Ge3Rb2S12Sc12 [C2/m]
functional: DFT-r2SCAN
volume of the unit cell: 1260 Å³
number of formula units Z: 2
volume per atom: 21.73 Å³

MgN3Ti2 [C2/m]
functional: DFT-r2SCAN
volume of the unit cell: 230.2 Å³
number of atoms in the cell: 24

ordered Mg0.5Zn0.5S [R3m]
functional: DFT-r2SCAN
volume of the unit cell (hexagonal axes): 252.5 Å³
number of atoms in the cell: 12

Ca2Nb2O7 [P2_1]
functional: DFT-HSE06
volume of the unit cell (Z = 4): 559.7 Å³

CuLuMgS3 [Cmcm]
functional: DFT-r2SCAN
volume of the unit cell (Z = 4): 427.0 Å³
volume per atom: 17.79 Å³

GeHgSr2 [Fm-3m]
functional: PET-OMAD-S (machine-learned potential)
volume of the unit cell: 458.1 Å³
number of formula units Z: 4
volume per atom: 28.63 Å³

Ag2Ca3N2Rh2Sr [Fmmm]
functional: DFT-PBEsol
volume of the unit cell: 774.6 Å³
number of formula units Z: 4

isoferroplatinum (FePt3)
functional: DFT-r2SCAN
remark: not the ground state
volume of the unit cell: 59.24 Å³
number of formula units Z: 1

Ca2Pd3 [P4/mbm]
functional: DFT-PBEsol
volume of the unit cell: 201.3 Å³
number of atoms in the cell: 10

Cl6InRh [P312]
functional: rev-vdW-DF2
volume of the unit cell (8 atoms): 198.6 Å³
volume per atom: 24.82 Å³

CuNiPt2Zr8 [I4/mmm]
functional: DFT-r2SCAN
volume of the unit cell (Z = 2): 468.3 Å³
volume per atom: 19.51 Å³

AlIn7P8 [F-43m]
functional: r²SCAN+rVV10
volume of the unit cell: 1585 Å³
number of formula units Z: 4

Be9Ni11 [C2/m]
functional: DFT-r2SCAN
volume of the unit cell: 356.4 Å³
number of atoms in the cell: 40

C18Mn13Tb10 [I-43m]
functional: DFT-r2SCAN
volume of the unit cell (82 atoms): 1059 Å³

Cu2Mg3Rh [P4/mmm]
functional: DFT (LDA)
volume of the unit cell: 86.04 Å³
number of formula units Z: 1
volume per atom: 14.34 Å³

Zn2Ge3Pb3O8 [P4mm]
functional: DFT (LDA)
volume of the unit cell: 245.7 Å³
number of formula units Z: 1

GaLuTe3 [Cmc2_1]
functional: r²SCAN+rVV10
volume of the unit cell (20 atoms): 657.3 Å³
volume per atom: 32.87 Å³

B2 ScAg [Pm-3m]
functional: DFT-PBE
volume of the unit cell: 40.62 Å³
number of formula units Z: 1

SnGe2C [R3m]
functional: PET-OMAD-S (machine-learned potential)
volume of the unit cell (hexagonal axes, Z = 3): 229.4 Å³

LuCu4Al8 [I4/mmm]
functional: DFT-r2SCAN
volume of the unit cell: 383.8 Å³
number of atoms in the cell: 26

BaCaPCl [R3m]
functional: ωB97X
volume of the unit cell (hexagonal axes, Z = 3): 372.8 Å³

AgAl3Cu [P3m1]
functional: DFT-PBEsol
volume of the unit cell: 80.02 Å³
number of formula units Z: 1
volume per atom: 16.00 Å³

Cu2Al2Te3S [C2]
functional: DFT-r2SCAN
volume of the unit cell: 397.6 Å³
number of atoms in the cell: 16

ordered Ge0.5Si2.5N4 [Pm]
functional: GFN1-xTB (tight binding)
volume of the unit cell: 161.9 Å³
number of atoms in the cell: 14
volume per atom: 11.56 Å³